[hybrid DFT (HSE06)] Ni5Al3 in Cmmm: mean density of states in a window of roughly ±0.4 eV centred on EF = 0.320 states/eV per atom
[MS1] orthorhombic Mg5Zn2In in No. 69, neutral Zn on the In site, 32-atom simulation cell: mean density of states in a window of roughly ±0.4 eV centred on EF = 0.375 states/eV per atom
[TM] orthorhombic VAu3 in No. 59, W substituting for vanadium, 1 in every 8 substituted: mean density of states in a window of roughly ±0.4 eV centred on EF = 0.762 states/eV per atom, spin polarization near EF = 11.64 %, total magnetization of the cell = 2.383 μ_B, largest single-site spin moment (m_max) = 2.056 μ_B
[DFT (r2SCAN)] monoclinic Ba2CoGe in No. 8: mean density of states in a window of roughly ±0.4 eV centred on EF = 0.621 states/eV per atom, spin polarization near EF = -11.27 %